First-principles data

With DFT-r2SCAN, we obtain for tetragonal Sc2O2Te (space group No. 139) an electron effective mass of 1.50 electron masses.
Calculations on a Zr atom occupying a Nb lattice site in C15 Cr2Nb (substituted fraction x = 1/8) with DFT (LDA) yield a density of states within about 0.4 eV of the Fermi level of 1.065 states/eV per atom.
Calculations on triclinic K2ZnSbS4H (space group No. 2) with r2SCAN shifted to the HSE06 gap yield a refractive index at long wavelengths of 2.10, an electronic permittivity of 4.41, a refractive index at 589 nm of 2.20, a birefringence at long wavelengths of 0.141, a birefringence at 589 nm of 0.177 and a Abbe number of 15.
Calculations on orthorhombic V3SrO7 (space group No. 62) with r2SCAN+U yield a bulk over shear modulus of 1.39, a longitudinal sound speed of 4.58 km/s, a transverse sound speed of 2.78 km/s, a mean sound speed of 3.07 km/s, a Debye temperature of 382 K and a minimum lattice thermal conductivity of 0.98 W/(m K).
With DFT-HSE06, we obtain for CsRbAu2 (space group Amm2) a calculated band gap of 0.30 eV.
With DFT-r2SCAN, we obtain for Y2NbPt4Ge3 (space group P-4m2) a states at the Fermi level per eV per atom of its element (Y 4d) of 0.71, a states at the Fermi level per eV per atom of its element (Nb 4d) of 0.62, a states at the Fermi level per eV per atom of its element (Pt 5d) of 0.47, a states at the Fermi level per eV per atom of its element (Ge 4s) of 0.021 and a states at the Fermi level per eV per atom of its element (Ge 4p) of 0.31.
Calculations on IrO2(100) (P4_2/mnm) deposited on Ga2O3(10-11) (R-3c) with r2SCAN+rVV10 (remark: this method failed a lab check: work of separation) yield a work of separation of 2.46 J/m².
Calculations on cubic InCo2Ta (space group No. 225) with LAK yield a density of states within about 0.4 eV of the Fermi level of 0.350 states/eV per atom, a spin polarisation near the Fermi level of 10.13 % and a largest spin moment on one atom of 1.327 μB.